Calculated properties

HSE06 run on Cs2Pa2USe6 (C2/m) finished: calculated Eg (one spin channel) = 3.31 eV
PET-MAD-S 1.6 (machine-learned potential) run on Ir8Pd (I4/mmm) finished: formation energy per atom = 0.05 eV/atom